non-crystalline Ni-Au-P (31 at.% Au and 25 at.% P, balance Ni); r2SCAN (remark: a learned potential made the glass; the alloy has partly unmixed; not converged); thermopower at room temperature: 0.2 μV/K
tetradymite-type Sb2Te2Se; r²SCAN+rVV10 shifted to the HSE06 gap; computed absorption onset relative to the band gap: 0.37 eV; direct optical absorption onset E_onset at 10 μm⁻¹: 1.13 eV; optical absorption coefficient for vertical transitions at a wavelength of 589 nm: 77 per μm; η_max of an ideal 0.5 μm thick solar cell (direct transitions only): 6.2 %
GeS monolayer/VN(100); r²SCAN+rVV10; ideal work of separation (unrelaxed): 0.883 J m-2; interface distance d: 2.607 Å; contact work function: 3.771 eV; vacuum level shift on adding the 2D layer: -0.066 eV
Ta2Fe5SiB2 [P4/mbm, No. 127]; r2SCAN; average Bader volume of Ta: 12.1 Å3; average Bader volume of Fe: 10.7 Å3; average Bader volume of Si: 11.7 Å3; average Bader volume of B: 7.8 Å3
CuTaO3 [C2/m, No. 12]; r²SCAN + SOC (remark: The undoped crystal's own electrons and holes change the coefficient by 10 μV/K or more up to 10¹⁸ per cm³ at 900 K, and the second set's often at heavier doping and lower temperature too. Those values hang on the gap, and on giving electrons and holes the same relaxation time. r2SCAN usually makes a gap too narrow. HSE06 gives these bands a gap of 2.84 eV; The holes are so heavy that they may hop rather than move in bands, which the calculation assumes); undoped electrical conductivity over relaxation time at 900 K: 0.00019 ×10¹⁸ per Ω m s
Zr2NbTe6 [C2/m]; r²SCAN+rVV10; geometric thickness of one layer (without vdW radii): 3.63 Å; layer strain upon isolation from the bulk: 0.2 %; basal spacing of the crystal: 7.02 Å; shortest interatomic distance between layers: 4.05 Å
neptunium sesquitelluride [R-3m, No. 166]; HSE06; computed band gap Eg: 1.43 eV
MgGa2SnN4 [I-42m]; G₀W₀@HSE06; minimum direct G0W0 band gap (HSE06 starting point): 2.99 eV; excess of the smallest direct quasiparticle bandgap over the fundamental one in one-shot GW from HSE06: 0.00 eV
Ag2Ga2Se3S [C2, No. 5], Ga-on-Ag antisite (Ga_{Ag}); r²SCAN with HSE06 band edges (remark: further charges may be stable); (2+/+) charge transition level above the VBM: 1.12 eV; (2+/+) charge transition level below the CBM: 0.53 eV; (+/0) charge transition level above the VBM: 1.12 eV; (+/0) charge transition level below the CBM: 0.52 eV
Ag2AlBO4 [I-4, No. 82], (1 0 0) surface, outermost layer O, subsurface O; r2SCAN; E_surf: 0.72 J m-2
BiNiON [P4/nmm]; r2SCAN (remark: has imaginary modes); largest imaginary phonon frequency: -17 cm-1; ω_max: 552 cm-1
CaNiFeO(PO4)2 [Pnma, No. 62]; r²SCAN+U; VB effective density of states at room temperature: 6.6e+20 per cm³; VB1–VB2 splitting in the spin channel of the VBM: 0.00 eV; energy distance to the opposite-spin VBM: 0.02 eV
BiZrTaO6 [P-31c, No. 163], at a temperature of 300 K; r2SCAN; a-axis lattice thermal conductivity: 1.6 W m-1 K-1; phonon thermal conductivity along b: 1.6 W m-1 K-1; κL along c: 1.4 W m-1 K-1
Sr2PtCl8 [C2/m, No. 12]; r²SCAN + SOC; valence-band spin-splitting energy: 0.00 meV; valence-band spin-splitting coefficient α: 0.00 eV Å; spin splitting of the conduction band: 0.00 meV; conduction-band spin-splitting coefficient α: 0.00 eV Å
cesium hexafluoroaluminate [Fm-3m, No. 225]; MS2 (remark: doubtful: it includes the strain energy of another functional's geometry); enthalpy of formation: -3.17 eV atom⁻¹
BaPb2MnCl8 [P2/m, No. 10]; r²SCAN+U+rVV10; average manganese spin moment with its induced spin polarisation included: 5 Bohr magnetons